We ran r²SCAN+rVV10 on tetragonal Rb₂CdCl₂F₂ in I4/mmm, #139 (T/K = 300) and found that its median free path (heat carriers) is 16 nm, its median speed (heat carriers) is 2.0 km/s and its median lifetime (heat carriers) is 6.8 ps.

When monoclinic GaNbO₄ in C2/m, #12 (T/K = 300) is calculated with r2SCAN, the median free path (heat carriers) is 55 nm, the median speed (heat carriers) is 3.3 km/s and the median lifetime (heat carriers) is 12 ps.

We ran r2SCAN on CeNF in P4/nmm (at 600 K) and found that its median free path (heat carriers) is 2.6 nm, its median speed (heat carriers) is 3.1 km/s and its median lifetime (heat carriers) is 1.2 ps.

When monoclinic Ba₂Zr₃S₈ in C2/m, #12 (T/K = 300) is calculated with r²SCAN+rVV10, the median free path (heat carriers) is 45 nm, the median speed (heat carriers) is 2.3 km/s and the median lifetime (heat carriers) is 17 ps.

We ran r2SCAN on monoclinic Ca₂InOsO₆ in P2₁/c, #14 (T/K = 600) and found that its median free path (heat carriers) is 16 nm, its median speed (heat carriers) is 3.1 km/s and its median lifetime (heat carriers) is 4.2 ps.

When triclinic FeSn(BO₃)₂ in P-1, #2 (T/K = 600) is calculated with r²SCAN+U, the median free path (heat carriers) is 20 nm, the median speed (heat carriers) is 3.6 km/s and the median lifetime (heat carriers) is 5.1 ps.

When orthorhombic Ba₂In₂O₅ (T/K = 600) is calculated with r2SCAN, the median free path (heat carriers) is 18 nm, the median speed (heat carriers) is 2.4 km/s and the median lifetime (heat carriers) is 7.0 ps.

We ran r2SCAN on monoclinic K₃LiIrO₄ in C2/c, #15 (T/K = 300) and found that its median free path (heat carriers) is 9.7 nm, its median speed (heat carriers) is 2.3 km/s and its median lifetime (heat carriers) is 3.9 ps.

When tetragonal RhTaO₄ in I4₁md, #109 (T/K = 300) is calculated with r2SCAN, the median free path (heat carriers) is 89 nm, the median speed (heat carriers) is 2.9 km/s and the median lifetime (heat carriers) is 24 ps.

When trigonal MgSbAsO₆ in P-31c, #163 (T/K = 600) is calculated with r2SCAN, the median free path (heat carriers) is 17 nm, the median speed (heat carriers) is 3.7 km/s and the median lifetime (heat carriers) is 4.6 ps.

When monoclinic BaGe(AsO₄)₂ in C2/m, #12 (T/K = 600) is calculated with r2SCAN, the median free path (heat carriers) is 1.6 nm, the median speed (heat carriers) is 2.5 km/s and the median lifetime (heat carriers) is 0.73 ps.

When orthorhombic MnF₂ in Pbcn, #60 (T/K = 300) is calculated with r²SCAN+U, the median free path (heat carriers) is 11 nm, the median speed (heat carriers) is 2.3 km/s and the median lifetime (heat carriers) is 4.5 ps.

We ran r2SCAN on CdAsP in I212121 (at 300 K) and found that its median free path (heat carriers) is 72 nm, its median speed (heat carriers) is 2.0 km/s and its median lifetime (heat carriers) is 34 ps.

When monoclinic CoGe in C2/m (at 600 K) is calculated with r2SCAN, the median free path (heat carriers) is 10 nm, the median speed (heat carriers) is 2.8 km/s and the median lifetime (heat carriers) is 2.7 ps.

When alpha-PbO2-type ZnF₂ (T/K = 300) is calculated with r2SCAN, the median free path (heat carriers) is 15 nm, the median speed (heat carriers) is 2.5 km/s and the median lifetime (heat carriers) is 5.3 ps.

We ran r²SCAN+rVV10 on cubic In₄As₃P in P-43m, #215 (T/K = 300) and found that its median free path (heat carriers) is 720 nm, its median speed (heat carriers) is 2.2 km/s and its median lifetime (heat carriers) is 340 ps.

We ran r2SCAN on monoclinic InAl₇N₈ in Cm, #8 (T/K = 300) and found that its median free path (heat carriers) is 420 nm, its median speed (heat carriers) is 4.8 km/s and its median lifetime (heat carriers) is 86 ps.

When tetragonal V₄S₉Br₄ in P4/nmm, #129 (T/K = 300) is calculated with r²SCAN+rVV10, the median free path (heat carriers) is 25 nm, the median speed (heat carriers) is 1.7 km/s and the median lifetime (heat carriers) is 14 ps.

When Sr2AgF6 in Cmce (at 300 K) is calculated with r2SCAN, the median free path (heat carriers) is 43 nm, the median speed (heat carriers) is 2.4 km/s and the median lifetime (heat carriers) is 15 ps.

We ran r2SCAN on MgCd2O3 in P-3m1 (at 300 K) and found that its median free path (heat carriers) is 17 nm, its median speed (heat carriers) is 2.7 km/s and its median lifetime (heat carriers) is 7.2 ps.

When MnSbSe4 in P2/m (at 300 K) is calculated with r²SCAN+rVV10, the median free path (heat carriers) is 35 nm, the median speed (heat carriers) is 2.1 km/s and the median lifetime (heat carriers) is 13 ps.

When chopinite Mg₃(PO₄)₂ (T/K = 300) is calculated with r2SCAN, the median free path (heat carriers) is 32 nm, the median speed (heat carriers) is 4.0 km/s and the median lifetime (heat carriers) is 7.8 ps.

When SnP2Se6 in R3 (at 600 K) is calculated with r²SCAN+rVV10, the median free path (heat carriers) is 22 nm, the median speed (heat carriers) is 1.9 km/s and the median lifetime (heat carriers) is 9.6 ps.

We ran r²SCAN+U on rhombohedral Ba₄Mn₃ZrO₁₂ in R-3m, #166 (T/K = 300) and found that its median free path (heat carriers) is 34 nm, its median speed (heat carriers) is 3.0 km/s and its median lifetime (heat carriers) is 12 ps.